Compound, Space group, Functional, Direction-averaged linear CTE at room temperature (MLIP) [10⁻⁶/K], "Average linear CTE (300–1000 K, MLIP) [10⁻⁶/K]", Average Grüneisen parameter at room temperature from a machine-learning potential, "αV KT (300 K, ML potential) [MPa/K]", Linear thermal expansion coefficient along the a axis at room temperature from a machine-learning potential [10⁻⁶/K], MLIP-predicted axial thermal expansion coefficient αb at room temperature [10⁻⁶/K]
osmium disilicide (OsSi₂), Cmce, "a learned potential, quasi-harmonic to first order, on a structure that the potential relaxed and DFT didn't", 5.7, 6.4, 1.49, 3.66, 6.0, 5.4